DFT results

| Formula | Theory | Remark | Result | lab value |
|---|---|---|---|---|
| amorphous Si0.8Ta0.2O2.1 on GaN | r²SCAN with hybrid band edges | a learned potential made the glass; this method failed a lab check: barrier for electrons | electron injection barrier 2.882 eV | - |
| orthorhombic Mo₂C(101)/tetragonal ZrO₂(101) contact | r²SCAN+rVV10 with HSE06 band edges | this method failed a lab check: a barrier's change between two metals on one substrate | n-type Schottky barrier 1.91 eV; p-type Schottky barrier 3.78 eV | - |
| hexagonal WB₂(0001)/ε-GaSe(0001) contact | r²SCAN+rVV10 with HSE06 band edges | this method failed a lab check: a barrier's change between two metals on one substrate | n-type Schottky barrier 0.97 eV; p-type Schottky barrier 0.81 eV | - |
| monolayer phosphorene on ZrTe2 | r²SCAN+rVV10 with HSE06 band edges | this method failed a lab check: a barrier's change between two contacts, against spectra | n-type Schottky barrier 1.08 eV; p-type Schottky barrier 0.433 eV | - |
| Au(111)/CaCO₃(101̄4) | r²SCAN+rVV10 with HSE06 band edges | - | n-type Schottky barrier 4.40 eV | - |
| TaB/6H-SiC(0001) interface | r²SCAN with HSE06 band edges | this method failed its lab check | n-type Schottky barrier 1.18 eV; p-type Schottky barrier 1.73 eV | - |
| Ti₅Si₃/Si(110) interface, with interfacial Zr | r²SCAN with HSE06 band edges | this method failed its lab check | n-type Schottky barrier 0.26 eV; p-type Schottky barrier 0.86 eV | - |
| hexagonal MoN(112̄0)/antifluorite K₂Te(111) contact | r²SCAN+rVV10 with HSE06 band edges | this method failed a lab check: a barrier's change between two metals on one substrate | n-type Schottky barrier 0.473 eV; p-type Schottky barrier 2.31 eV | - |
| orthorhombic Cu₃Sn(100)/orthorhombic ScAlN₂(010) [wurtzite (10-10)] contact | r²SCAN+rVV10 with HSE06 band edges | this method failed a lab check: a barrier's change between two metals on one substrate | n-type Schottky barrier 2.04 eV; p-type Schottky barrier 2.16 eV | - |
| fcc Al(111)/hexagonal ZnS(0001)A [4H polytype] contact | r²SCAN+rVV10 with HSE06 band edges | this method failed a lab check: a barrier's change between two metals on one substrate | n-type Schottky barrier 1.51 eV; p-type Schottky barrier 1.93 eV | Al on ZnS: Schottky barrier for electrons = 0.8 eV (300 K, n-type; average where reported values spread) |
| R-3m Ti8C5(01-12) on I4/mmm Sr3Ti2O7(001) | r²SCAN+rVV10 with HSE06 band edges | this method failed a lab check: a barrier's change between two metals on one substrate | n-type Schottky barrier -0.14 eV; p-type Schottky barrier 3.60 eV | - |
| Ir₂Si/AlAs(110) interface | r²SCAN with HSE06 band edges | this method failed its lab check | n-type Schottky barrier 1.05 eV; p-type Schottky barrier 0.94 eV | - |
| ScSi on InGaAs2(001) | r²SCAN with HSE06 band edges | this method failed a lab check: a barrier's change between two contacts on one III–V crystal; this method failed a lab check: a barrier's change between two nitrides or other such compounds on Si or Ge | n-type Schottky barrier -0.41 eV; p-type Schottky barrier 0.93 eV | - |
| Pt(111)/KBr(110) | r²SCAN+rVV10 with HSE06 band edges | - | n-type Schottky barrier 2.95 eV | - |
| cubic NbC(100)/cubic MgRh₂O₄(100) contact | r²SCAN+rVV10 with HSE06 band edges | this method failed a lab check: a barrier's change between two metals on one substrate | n-type Schottky barrier 1.58 eV; p-type Schottky barrier 1.53 eV | - |
| cubic NbC(100)/monoclinic HfZrO₄(001) [ferroelectric hafnia (100)] contact | r²SCAN+rVV10 with HSE06 band edges | this method failed a lab check: a barrier's change between two metals on one substrate | n-type Schottky barrier 1.64 eV; p-type Schottky barrier 4.08 eV | - |